Simulation summary

## YSc2MgN [P4/mmm]
r2SCAN results
main component V_zz of the EFG tensor at Mg: -0.11 ×10²¹ V/m²
η of the EFG at Mg: 0.00
unsigned quadrupole coupling constant (QCC) of Mg: 0.511 MHz
highest ν_NQR(Mg): 0.153 MHz
main component V_zz of the EFG tensor at N: -0.14 ×10²¹ V/m²
η of the EFG at N: 0.00

## Cu2SeCl2 [C2/c]
HSE06 results
calculated band gap E_g: 0.00 eV

## orthorhombic MgIrGe₂ [Cmcm]
r2SCAN results
electron occupation of the 5d subshell per iridium atom: 8.2
Ir 5d-band center vs. E_F (occupied states): -3.43 eV
electron occupation of the 4s subshell per germanium atom: 1.5
Ge 4s-band center vs. E_F (occupied states): -9.14 eV
electron occupation of the 4p subshell per germanium atom: 3.0
Ge 4p-band center vs. E_F (occupied states): -4.11 eV

## rhombohedral LaNi₂Ir [R3̄m]
r2SCAN results
shear modulus G: 37.9 GPa
Young's modulus: 103 GPa
Poisson ratio: 0.36
calculated density: 10.2 g/cc
K: 120 GPa
A^U: 8.5

## orthorhombic Sc₃Mg₂Zr₂ [Cmmm]
r2SCAN results
avg. Bader charge (Sc): 0.84 e
avg. Bader charge (Mg): -0.25 e
avg. Bader charge (Zr): -1.01 e

## tetragonal SrCrC [P4/nmm]
r2SCAN+rVV10 results
Sr 4d PDOS at E_F (states/eV/Sr atom): 0.31
Cr 3d PDOS at E_F (states/eV/Cr atom): 0.70
C 2p PDOS at E_F (states/eV/C atom): 0.093

## NbGe2 [Fddd]
PBEsol results
longitudinal wave speed c_L in a polycrystal: 5.823 km/s
transverse sound velocity v_t of the polycrystalline aggregate: 3.387 km/s
θ_D from the mean sound velocity: 444.3 K

## tetragonal Ce₂PtIn₈ [P4/mmm], dilute-limit Mn incorporation
r2SCAN results
remark: it replaces Pt
enthalpy of solution at saturation: 0.07 eV
volume change: 3.9 Å³ per solute atom
magnetic moment of the solute atom: 3.5 μ_B

## BaRhAl [Pnma]
r2SCAN results
unscreened Drude ħω_p: 3.40 eV
minimum unscreened plasma energy over polarizations: 3.16 eV
energy of the lowest-lying plasmon: 9.71 eV
−ε′/ε″ (633 nm): 0.15
solar absorptance α_s (opaque): 42 %
visible light transmittance of a 10 nm film: 30 %

## rhombohedral Rb₂HgHfI₆ [R3̄]
r2SCAN+rVV10 results
average volume per atom: 43.1 Å³/atom

## rhombohedral Rb₃Y₃HfSe₈ [R3̄m]
r2SCAN+rVV10 results
E above hull: 7 meV per atom
cohesion energy: 4.86 eV per atom
calculated density: 4.74 g/cc
heat of formation with spin-orbit effects included: -1.935 eV per atom

## monoclinic BaZnIn [C2/m]
r2SCAN results
C44: 17.5 GPa
C55: 11.9 GPa
C66: 16.3 GPa
C15: -3.8 GPa
C25: 3.4 GPa
C35: -14.4 GPa

## tetragonal BiCu₂F₈ [I422]
HSE06 results
calculated band gap in one spin channel: 4.31 eV

## monoclinic Zn₃O(SO₄)₂ [P2₁/m], Zn self-interstitial, in the growth that favours it most
r2SCAN with HSE06 band edges results
remark: further charges may be stable
formation energy at the VBM for charge state +2: -3.68 eV
formation energy at the VBM for charge state 0: 3.32 eV

## Ta4Mo [I4/mmm]
r2SCAN results
absorption cross section per unit volume of a small sphere in water from 400 to 700 nm: 14 μm²/μm³
absorption cross section per unit volume of a small sphere in water from 700 to 1350 nm: 5.9 μm²/μm³

## rhombohedral Cs₄Pr₃DyS₈ [R3̄m]
r2SCAN+rVV10 results
effective mass of conduction electrons within the a–b plane: 0.52 m0
conduction-band effective mass along c: 0.65 m0

## RbNaNb2O6 [Pm], on the lattice of KNaNb2O6
PBEsol results
lowest Γ-point phonon frequency excluding acoustic modes (imaginary reported as negative): 25.73 cm^-1
direction-averaged optical dielectric constant: 5.577
direction-averaged n(0): 2.362

## monoclinic SrGa₂O₄ [P2₁], Ga-site Mg, site 2a at 0.29 0.33 0.81
r2SCAN with HSE06 band edges results
zero-phonon transition energy for electron capture by the q = 0 defect: 3.41 eV
relaxation energy for electron capture in charge state 0: 1.21 eV
average phonon energy for electron capture in charge state 0: 52 meV
S (Huang–Rhys, lower bound) for e⁻ capture at q = 0: 23.3
configuration-coordinate crossing-point barrier for electron capture by the 0 charge state: 1.00 eV
PL peak position for radiative electron capture by the 0 charge state: 2.20 eV

## inverse perovskite Sr₃GeO [Pnma], (100)-oriented surface, 14.2 Å film
HISS+SOC results
calculated band gap E_g: 0.34 eV

## tetragonal LuNbS₄ [I4₁/a]
TM results
m_e*: 0.89 m0

## monoclinic La₆SnP₂Se₃ [C2/m]
r2SCAN+rVV10 results
unscreened Drude ħω_p: 3.25 eV
minimum unscreened plasma energy over polarizations: 3.03 eV
energy of the lowest-lying plasmon: 12.12 eV
solar absorptance α_s (opaque): 66 %
visible light transmittance of a 10 nm film: 59 %
spectral width of the hyperbolic regime: 0.00 eV

## monoclinic CoPt₃Ge₄ [Pm]
r2SCAN results
density of states at the Fermi energy including spin-orbit interaction: 0.24 per eV per atom

## Hf6NS [R-3]
r2SCAN results
average interband dielectric loss factor ε″ over the 800–2500 nm band: 31

## triclinic AgPbAsO₄ [P1̄]
rev-vdW-DF2 results
calculated minimum vertical band gap: 2.398 eV